Compound; Space group; Case; Theory; Remark; Result; experiment
Ba3O9PuSb2; #164; -; DFT-r2SCAN; -; DOS at EF with SOC 0.16 per eV per atom; -
CsAgH2I4; I222; -; r2SCAN+rVV10; -; effective mass of electrons 0.38 m0; -
C9H12BrNO3S; #2; -; r2SCAN+rVV10; -; cell volume per atom 9 Å³/atom; -
AlNiY4; #216; -; DFT-r2SCAN; -; "Vzz(Ni) 6.65 ×10²¹ V/m²; EFG asymmetry (Ni) 0.00; unsigned quadrupole coupling constant (QCC) of Ni 26.1 MHz; highest Ni NQR frequency 13.0 MHz; Vzz(Al) 1.17 ×10²¹ V/m²; EFG asymmetry (Al) 0.00"; -
ordered Cd0.25Mg0.75O; #166; -; DFT-PBEsol; -; "min. optical phonon freq. at Γ (imag. as negative) 107.4 cm-1; relative permittivity εr (electronic contribution, averaged over directions) 3.970; directionally averaged long-wavelength refractive index 1.992; birefringence (ne − no) 0.008"; -
CaK2S4Sn2; #12; -; r2SCAN+rVV10; -; "mean Bader charge on potassium atoms 0.82 e; mean Bader charge on calcium atoms 1.50 e; mean Bader charge on tin atoms 0.88 e; mean Bader charge on sulfur atoms -1.23 e"; -
MgSrTe2; #166; -; DFT-PBEsol; -; computed smallest direct gap 2.045 eV; -
SrRuO3; R-3c; (0001) surface, ending in half a plane of Ru over SrO3; DFT-r2SCAN; -; isotropic surface stress f (tensile positive) -0.6 N/m; -
In2PaNbO8; Cmmm; -; DFT-HSE06; -; computed electronic band gap 4.2 eV; -
GeSb5Y8; #82; -; r2SCAN+rVV10; -; magnetic moment per atom 0.3 μB per atom; -
SrErCuS3; Cmcm; (001) surface, ending in half a plane of SrCuS over S; DFT-r2SCAN; -; "outward displacement of the outermost Sr atoms relative to the slab centre -0.68 Å; outward displacement of the outermost S atoms relative to the slab centre 0.05 Å; outward displacement of the outermost Cu atoms relative to the slab centre -0.30 Å"; -
Am4Cu3Ni; #6; -; DFT-r2SCAN; -; "resistivity–mean free path product along the worst axis 26.0 ×10⁻¹⁶ Ω m²; transport spin polarisation -43 %"; -
GdPS; Pnma; -; DFT-r2SCAN; -; "Gd 5d orbital occupancy per atom 1.9; Gd 4f orbital occupancy per atom 7.1; Gd 4f-band center vs. VBM (occupied states) -4.79 eV; P 3p orbital occupancy per atom 3.5; S 3p orbital occupancy per atom 4.6; S 3p-band center vs. VBM (occupied states) -2.76 eV"; -
wurtzite gallium arsenide; #186; magnesium replacing gallium; DD-RSH-CAM; -; "(-/0) acceptor level above the valence band 0.04 eV; (-/0) acceptor level below the conduction band 1.49 eV"; GaAs (F-43m): defect level above the valence band = 28.8 meV, or 0.0288 eV (for Mg, acceptor, Ga site), defect level above the valence band = 0.028 eV (for Mg, shallow acceptor)
Ba2YAgO4; P4/mmm; -; DFT-r2SCAN; -; computed electronic band gap 2.3 eV; -
YPu3O8; R-3m; -; r2SCAN+U; -; total spin moment (SOC included) 10.57 μB per formula unit; -
N2PtS2; #12; hydrogen interstitial defect; DFT-HSE06; -; "(0/+) donor level above the valence band 1.60 eV; (0/+) donor level below the conduction band 1.06 eV; (-/0) acceptor level above the valence band 2.08 eV; (-/0) acceptor level below the conduction band 0.58 eV"; -
Cl2FrI; #166; -; r2SCAN+rVV10; -; cell volume per atom 35 Å³/atom; -
ordered Hf0.5Ti4.5Ge3; #149; aluminum replacing germanium, 1 in 12; r2SCAN+SOC; doubtful: it includes the strain energy of another functional's geometry; ΔE_sub 1.1 eV; -
hexagonal Mg2Ni; P6222; -; DFT-r2SCAN; -; "free-carrier plasma energy without interband screening 4.05 eV; smallest principal value of unscreened ħω_p 3.67 eV; Q_LSP (−ε′/ε″) at 633 nm 0.08; solar absorptance of an opaque sample 33 %; visible light transmittance of a 10 nm film 21 %; average interband ε₂ between 800 and 2500 nm 29"; -
CdHf2N; #63; -; r2SCAN+rVV10; -; heat of formation -1.1 eV per atom; -
Ba7InBi2O2; I4/mmm; -; r2SCAN+rVV10; -; magnitude of ms(In) with SOC 0.26 Bohr magnetons; -
B6Nb5; #65; -; DFT-r2SCAN; -; "L* 77; CIELAB a* 1; CIELAB b* (+ yellow, − blue) 4; C* value in CIELAB color space 4"; -
N2ScZr2(0 0 1) slab; #71; terminated by a half-occupied layer of Sc over N; DFT-r2SCAN; -; E_surf 1.9 J/m2; -